Calculated properties

* V2Fe2C3 in C2/m: r2SCAN total magnetic moment 0.00 μB per formula unit
* orthorhombic Mn3Rb2S4 in #21: PBE total spin moment 5.00 μB per formula unit
* orthorhombic Co4Mn3Ge6 in #35: r2SCAN magnetic moment 10.39 μB/formula unit
* cubic SnSi15 in #216: r2SCAN total magnetic moment 0.00 μB per formula unit
* CsB3O5 in P41: r2SCAN net magnetic moment per f.u. 0.00 Bohr magnetons
* tetragonal In2ZnCu2Li3 in #119: r2SCAN net moment 0.00 μB/formula unit
* rhombohedral Lu2IBr5 in #160: r2SCAN magnetic moment per formula unit 0.00 μB
* triclinic NaMg6AlGe3O14HF in #2: r2SCAN net moment 0.00 μB/formula unit
* Zn4Si8O17(BO3)2 in C2: r2SCAN magnetic moment 0.00 μB/formula unit
* TaMo7Ge4Si12 in I4/mmm: r2SCAN magnetic moment per formula unit 0.00 μB
* tetragonal BaAs2O6 in #98: r2SCAN magnetic moment 0.00 μB/formula unit
* orthorhombic Ni4SiAs in #31: r2SCAN net magnetic moment 0.00 μB per formula unit
* Ga2Ti3O8 in P-3m1: r2SCAN net moment 0.00 μB/formula unit
* Rb2Ni2S3O12 langbeinite: r2SCAN+U (remark: the magnetic order is undecided) net magnetic moment 0.00 μB per formula unit
* tetragonal Al3CuSm in #107: r2SCAN (remark: 4f moments left out) net magnetic moment 0.00 μB/formula unit
* trigonal InCuCo2 in #156: RPBE (remark: another spin order may be lower) total magnetic moment 3.36 μB per formula unit
* CsCdSbTe3 in Cmcm: r2SCAN magnetic moment per formula unit 0.00 μB
* monoclinic Sn2CdMgP4 in #7: r2SCAN total magnetic moment 0.00 μB/formula unit
* Fe4Si in I4/m: r2SCAN magnetic moment per formula unit 10.03 μB
* rhombohedral Sn2Ni2NbSc in #160: r2SCAN magnetic moment 0.00 μB per formula unit
* Zr3Te2S2Br4 in P2/m: r2SCAN magnetic moment 0.00 μB/formula unit
* tetragonal NiBaF5 in #131: r2SCAN+U total magnetic moment per formula unit 0.00 μB
* orthorhombic HgAgLiI4 in #16: r2SCAN magnetic moment per formula unit 0.00 μB
* FeSi-type MnSi: PBEsol+SOC net magnetic moment 0.98 μB/formula unit